Simulation summary

F₆GaV [R3̄, #148] by DFT (LDA) (remark: doubtful: it relaxed to a cell whose proportions differ from the given one's by over 8%) → cell volume (hexagonal axes) 256.5 Å³, number of atoms in the cell 24
Se₄Si₃ [Pbam, #55] by DFT (LDA) (remark: doubtful: it relaxed to a cell whose proportions differ from the given one's by over 8%) → cell volume (Z = 2) 280.0 Å³
Ag₄BaS₄Se₄Sn₂Sr [P2, #3] by hybrid DFT (HSE06) → cell volume 423.6 Å³, number of formula units Z 1
Ba₂SiSnZn₂ [P6̄m2, #187] by DFT (r2SCAN) → cell volume (6 atoms) 176.5 Å³
AcAl₃ [P6₃/mmc, #194] by DFT (r2SCAN) → cell volume (8 atoms) 195.6 Å³
F₄FeTl [C2/c, #15] by r²SCAN+U → cell volume (Z = 4) 361.7 Å³
HfMo₃Se₂Te₆ [P3m1, #156] by BEEF-vdW → cell volume (Z = 1) 320.8 Å³
EuNi₂PSi [I4mm, #107] by DFT (r2SCAN) → cell volume 149.8 Å³, number of atoms in the cell 10, volume per atom 14.98 Å³